Crystal & Space group & System & Method & avg. 1NN radial relaxation around the defect (+ outward, − inward) [angstrom] & Largest displacement magnitude among host-lattice atoms [angstrom] \\
\hline
HfTi$_3$VN$_5$ & Cm & neutral Ti vacancy (site 2 of 3), 30-atom cell & r²SCAN & 0.083 & 0.134 \\
Y$_2$IrPt$_3$Al$_4$ & P$\bar{4}$m2 & neutral Y vacancy, 40-atom cell & r²SCAN & -0.011 & 0.082 \\
B2 ScIr & - & neutral Sc-on-Ir antisite defect, 32-atom cell & r²SCAN & 0.099 & 0.099 \\
Nb$_2$PtNi & P4/mmm & neutral Pt-on-Nb antisite defect, 32-atom cell & r²SCAN & -0.015 & 0.041 \\
YNi$_2$Al$_3$ & P6/mmm & neutral Y vacancy (6-fold site), 36-atom cell & r²SCAN & -0.038 & 0.038 \\